Computed values

Q: What does r2SCAN+rVV10 with HSE06 band edges give for the point defect $\mathrm{Ge_{As}}$ in K$_{3}$BAs$_{2}$ [C2/c, No. 15] (under the most favorable growth conditions for the defect) (remark: further charges may be stable)?
A: The defect formation enthalpy with the Fermi energy at midgap is 1.24 eV.

Task: estimate the r2SCAN with HSE06 band edges result for Pb on Bi's site in kyawthuite (BiSbO4) [C2/c] (in the growth that favours it most).
Answer: defect formation enthalpy with the Fermi energy at midgap 0.69 eV

Task: estimate the r2SCAN with HSE06 band edges result for the point defect $\mathrm{F_{Te}}$ in HfCu$_{2}$Te$_{2}$Se [C2/m, No. 12] (4i site, fractional coordinates 0.42, 0, 0.63, growth regime where this defect forms most readily).
Answer: defect formation enthalpy with the Fermi energy at midgap 1.93 eV

Task: estimate the r2SCAN with HSE06 band edges result for the point defect $\mathrm{O_{i}}$ in BeSeO$_{3}$·H$_{2}$O [P2$_{1}$2$_{1}$2$_{1}$, No. 19] (under the most favorable growth conditions for the defect) (remark: further charges may be stable).
Answer: defect formation enthalpy with the Fermi energy at midgap 1.52 eV

Task: estimate the r2SCAN+rVV10 with HSE06 band edges result for the point defect $\mathrm{Cl_{S}}$ in CuKS [Pnma, No. 62] (under the most favorable growth conditions for the defect).
Answer: defect formation enthalpy with the Fermi energy at midgap 2.52 eV

Task: estimate the r2SCAN with HSE06 band edges result for the point defect $\mathrm{V_{Si}}$ in ordered Ge$_{0.125}$Si$_{0.875}$ [P$\bar{4}$3m, No. 215] (3c position, (x, y, z) = (0, 0.5, 0.5), growth chemical potentials minimizing the defect's E$_{form}$) (remark: further charges may be stable).
Answer: defect formation enthalpy with the Fermi energy at midgap 4.07 eV

Q: What does r2SCAN+rVV10 with HSE06 band edges give for the point defect $\mathrm{C_{O}}$ in caesium peroxide (Cs$_{2}$O$_{2}$) [Immm, No. 71] (under the most favorable growth conditions for the defect)?
A: The defect formation enthalpy with the Fermi energy at midgap is 4.33 eV.

Task: estimate the r2SCAN with HSE06 band edges result for the point defect $\mathrm{Ti_{i}}$ in SnTi$_{2}$O$_{6}$ [P$\bar{3}$1m, No. 162] (under the most favorable growth conditions for the defect) (remark: further charges may be stable).
Answer: defect formation enthalpy with the Fermi energy at midgap -4.09 eV

Task: estimate the r2SCAN with HSE06 band edges result for F on Se's site in Ag2Al2Se3S [C2] (site 2a at 0 0.71 0, in the growth that favours it most).
Answer: defect formation enthalpy with the Fermi energy at midgap 1.65 eV

Task: estimate the r2SCAN+rVV10 with HSE06 band edges result for the point defect $\mathrm{S_{Cl}}$ in NbSeCl$_{3}$ [P2/c, No. 13] (Wyckoff site 4g, x = 0.25, y = 0.05, z = 0.8, growth conditions minimizing the defect's E$_{form}$).
Answer: defect formation enthalpy with the Fermi energy at midgap 0.77 eV

Task: estimate the r2SCAN with HSE06 band edges result for the point defect $\mathrm{H_{i}}$ in Al$_{3}$LiCs$_{2}$F$_{12}$ [R$\bar{3}$m, No. 166] (under the most favorable growth conditions for the defect).
Answer: defect formation enthalpy with the Fermi energy at midgap 1.23 eV

Task: estimate the r2SCAN+rVV10 with HSE06 band edges result for Ge on Si's site in Cd2GeSiAs4 [I-4] (in the growth that favours it most).
Answer: defect formation enthalpy with the Fermi energy at midgap 0.01 eV

Task: estimate the r2SCAN with HSE06 band edges result for Cr on Cu's site in Cu2CdSiSeS3 [Cm] (in the growth that favours it most) (remark: further charges may be stable).
Answer: defect formation enthalpy with the Fermi energy at midgap 1.44 eV

Q: What does r2SCAN+rVV10 with HSE06 band edges give for the point defect $\mathrm{As_{Se}}$ in TeSe$_{5}$ [C2, No. 5] (Wyckoff site 2b, x = 0, y = 0.95, z = 0.5, growth conditions minimizing the defect formation energy)?
A: The defect formation enthalpy with the Fermi energy at midgap is 0.52 eV.

Task: estimate the r2SCAN with HSE06 band edges result for the point defect $\mathrm{V_{Ag}}$ in AGS (AgGaS$_{2}$) [Pna2$_{1}$, No. 33] (under the most favorable growth conditions for the defect).
Answer: defect formation enthalpy with the Fermi energy at midgap 0.07 eV

Task: estimate the r2SCAN with HSE06 band edges result for the point defect $\mathrm{Sr_{Sn}}$ in orthorhombic strontium tin oxide [Pnma, No. 62] (under the most favorable growth conditions for the defect) (remark: further charges may be stable).
Answer: defect formation enthalpy with the Fermi energy at midgap 3.57 eV